crystal	symmetry	case	functional	remark	result
BiTeSe	C2/m	electrons	r2SCAN + spin-orbit coupling	The undoped crystal's own electrons and holes change the coefficient by 10 μV/K or more up to 10¹⁹ per cm³ at 300 K, up to 10²⁰ at 600 K and up to 10²⁰ at 900 K, and the second set's often at heavier doping and lower temperature too. Those values, of which some even have their sign reversed, hang on the gap, and on giving electrons and holes the same relaxation time. r2SCAN usually makes a gap too narrow. HSE06 gives these bands a gap of 0.04 eV	peak τ-scaled power factor σS²/τ at room temperature 16 ×10¹⁰ W/(m K² s); peak τ-scaled power factor σS²/τ at 600 K 34 ×10¹⁰ W/(m K² s); peak τ-scaled power factor σS²/τ at 900 K 42 ×10¹⁰ W/(m K² s)
ZnCaSrSbAs	Cmc21	at T = 600 K	r2SCAN+rVV10	-	frequency below which phonons contribute 50% of κL 46 cm^-1; frequency below which phonons contribute 90% of κL 111 cm^-1